Laboratory data

CeRu2Si2 by measurement -> Sommerfeld coefficient 360 mJ/(mol K²)
NdOs4Sb12 (Im-3, filled skutterudite) by measurement -> Sommerfeld coefficient 520 mJ/(mol K²)
Nb0.63Ir0.37 by measurement -> Sommerfeld coefficient 3.043 mJ/(mol K²)
Sn (I41/amd, white, normal state) by measurement -> Sommerfeld coefficient 1.67 mJ/(mol K²)
V by measurement -> Sommerfeld coefficient 8.83 mJ/(mol K²)
Ti0.806Mo0.194 (Im-3m, β) by measurement -> Sommerfeld coefficient 7.1 mJ/(mol K²)
Pd (crystalline) by measurement -> Sommerfeld coefficient 9 mJ/(mol K²)
CeCu2In (Fm-3m, L2_1 Heusler, heavy fermion, low temperature) by measurement -> Sommerfeld coefficient 1400 mJ/(mol K²)
Sr2.98La0.02Ru2O7 (zero field) by measurement -> Sommerfeld coefficient 156 mJ/(mol K²)
CeAl3 (below 0.2 K) by measurement -> Sommerfeld coefficient 1620 mJ/(mol K²)
CeAl3 (paramagnetic heavy-fermion state) by measurement -> Sommerfeld coefficient 1600 mJ/(mol K²)
UIr2Si2 (P4/nmm, CaBe2Ge2 type) by measurement -> Sommerfeld coefficient 105 mJ/(mol K²)
UPd2Ga (Pnma, YPd2Si type, low-temperature C/T, lowest T or extrapolated to 0 K) by measurement -> Sommerfeld coefficient 172 mJ/(mol K²)
Os by measurement -> Sommerfeld coefficient 2.4 mJ/(mol K²)
URu2Si2 (paramagnetic state) by measurement -> Sommerfeld coefficient 180 mJ/(mol K²)
Nb0.8Ta0.2 by measurement -> Sommerfeld coefficient 7.25 mJ/(mol K²)
Fe3C by measurement -> Sommerfeld coefficient 6.24 mJ/(mol K²)
Nb0.6Mo0.4 by measurement -> Sommerfeld coefficient 2.87 mJ/(mol K²)
TaC by measurement -> Sommerfeld coefficient 2.8 mJ/(mol K²)
UAgCu4 (from linear specific heat below 0.6 K) by measurement -> Sommerfeld coefficient 310.2 mJ/(mol K²)
UAs by measurement -> Sommerfeld coefficient 53.2 mJ/(mol K²)
Hf by measurement -> Sommerfeld coefficient 2.4 mJ/(mol K²)
Mn (cubic) by measurement -> Sommerfeld coefficient 14 mJ/(mol K²)
CeCoGe3 by measurement -> Sommerfeld coefficient 32 mJ/(mol K²)